Simulation summary

Within r2SCAN, In5GaAs3Sb3 (space group Pmm2) (+1.5% biaxial strain in the (100) plane) (remark: doubtful) is found to have a 589 nm extinction coefficient of 1.331.